First-principles data

MgSe [P6<sub>3</sub>/m], at 300 K by r²SCAN+rVV10 -> phonon frequency below which 50% of the heat is carried for a grain size of 100 nm 51 cm⁻¹, phonon frequency below which 90% of the heat is carried for a grain size of 100 nm 136 cm⁻¹
Sc<sub>6</sub>CrBi<sub>2</sub> [P-62m] by r²SCAN -> 3d-projected electron count per Sc site in the occupied bands 1.8, scandium 3d band centre (filled states only, Fermi level at zero) -1.30 eV, 3d-projected electron count per Cr site in the occupied bands 5.1, chromium 3d band centre (filled states only, Fermi level at zero) -1.72 eV, 6s-projected electron count per Bi site in the occupied bands 1.7, bismuth 6s band centre (filled states only, Fermi level at zero) -11.51 eV
C<sub>24</sub>H<sub>27</sub>NO<sub>6</sub> [P1] by r²SCAN+rVV10 -> elastic stiffness constant C<sub>24</sub> -2.0 GPa, elastic stiffness constant C<sub>25</sub> -0.5 GPa, elastic stiffness constant C<sub>26</sub> -1.1 GPa, elastic stiffness constant C<sub>34</sub> -4.8 GPa, elastic stiffness constant C<sub>35</sub> 1.4 GPa, elastic stiffness constant C<sub>36</sub> -3.7 GPa
Pb<sub>2</sub>Bi<sub>2</sub>Te<sub>2</sub>Se<sub>3</sub> [P-3m1] by r²SCAN+rVV10 -> magnetic moment per atom 0.00 μB per atom
Fe2NiCu [P4/mmm] by r²SCAN -> density ρ 8.48 g cm⁻³, E<sub>hull</sub> (compound itself excluded from the hull) 75 meV/atom, atomization energy per atom 4.45 eV/atom, density of states at the Fermi level 0.55 per eV per atom
SrAgF<sub>4</sub> [I4<sub>1</sub>/a] by r²SCAN -> V/N 14.9 A^3/atom
ZrZn<sub>3</sub> [Pmmn] by r²SCAN -> CIELAB lightness L* 73, a* (CIELAB colour) 1, CIELAB b* 7, C* value in CIELAB color space 7
2-MnP4 [P-1], -2% biaxial strain in the (010) plane by MACE-MPA-0+D3(BJ) (machine-learned potential) -> lowest Γ-point phonon frequency excluding acoustic modes (imaginary reported as negative) 101.2 cm⁻¹
CaLaY<sub>2</sub>Fe [P4/mmm] by r²SCAN -> largest magnetic moment from the spin density integrated over an atomic sphere 1.51 μB
MnGa<sub>2</sub>Se<sub>4</sub> [I-4], +1% uniaxial strain along [001], other dimensions held by MACE-MPA-0 (machine-learned potential) -> strain-induced change in total energy 0.441 meV/atom, σ<sub>uniaxial</sub> (tensile > 0) 0.549 GPa
La<sub>5</sub>Zn<sub>2</sub>Sb [I4/mcm] by r²SCAN -> DOS at E<sub>F</sub> with SOC 0.78 per eV per atom
Y<sub>2</sub>MgIr<sub>2</sub> [Immm] by r²SCAN -> interband ε<sub>2</sub> averaged over 800–2500 nm 28
LiInGeSe<sub>4</sub> [I-4] by r²SCAN+rVV10 -> V/N 26.8 A^3/atom
ScTi<sub>4</sub>N<sub>4</sub> [I4/m], spin-orbit: if heavy by isotropic Eliashberg theory in r²SCAN -> superconducting critical temperature T<sub>c</sub> (isotropic Migdal–Eliashberg, r2SCAN, with any spin–orbit coupling correction) 0.5 K
RbHIBr [Pm] by r²SCAN+rVV10 -> m*<sub>h</sub> (3° off [101]) 0.53 m_0, hole effective mass along the b axis 1.1 m_0, m*<sub>h</sub> (7° off [10−1]) 11 m_0
Ag<sub>2</sub>MgMnO<sub>4</sub> [P2/m] by r²SCAN -> magnetic moment per atom 0.00 μB per atom
Ba<sub>2</sub>SiSe<sub>4</sub> [P2<sub>1</sub>/m], vacancy on the Ba sublattice, site 2e at 0.3 0.25 0.58, in the growth that favours it most by r²SCAN+rVV10 with HSE06 band edges -> charge-state +1 formation energy (E<sub>F</sub> at the VB maximum) 1.44 eV, charge-state 0 formation energy (E<sub>F</sub> at the VB maximum) 1.49 eV, charge-state -1 formation energy (E<sub>F</sub> at the VB maximum) 1.99 eV, charge-state -2 formation energy (E<sub>F</sub> at the VB maximum) 3.05 eV
Zn2GeSiN4 [I-42m], holes by HSE06 + SOC -> Seebeck coefficient α for a doping density of 1e+18/cm³ at 900 K 802 uV/K, Seebeck coefficient α for a doping density of 1e+19/cm³ at 900 K 603 uV/K, Seebeck coefficient α for a doping density of 1e+20/cm³ at 900 K 406 uV/K, Seebeck coefficient α for a doping density of 1e+21/cm³ at 900 K 214 uV/K
ZnGa<sub>2</sub> [Fm-3m] by HSE -> V/N 18.7 A^3/atom
Hg<sub>2</sub>ZnS<sub>3</sub> [Cmc2<sub>1</sub>], Li substitutional on Zn by DD-RSH-CAM -> (+/-) thermodynamic transition level above the valence band edge 0.59 eV, (+/-) thermodynamic transition level below the conduction band edge 1.00 eV
MnGa<sub>2</sub>SeS<sub>3</sub> [P1] by r²SCAN -> constant-volume specific heat (Cv, 298 K) 0.428 J/(g K)
CuCdGaS<sub>3</sub> [Cc] by HSE -> calculated minimum direct band gap 1.75 eV
Sr<sub>2</sub>Ir<sub>3</sub>PdAs<sub>4</sub> [P-4m2] by r²SCAN -> ε<sub>1</sub> at 633 nm -4.9, optical dielectric constant (imaginary part, 633 nm) 9.3
Al2CrS4 [P-1], at 300 K by r²SCAN -> upper cut-off frequency enclosing 50% of the integrated spectral thermal conductivity κ(ω) 112 cm⁻¹, upper cut-off frequency enclosing 90% of the integrated spectral thermal conductivity κ(ω) 279 cm⁻¹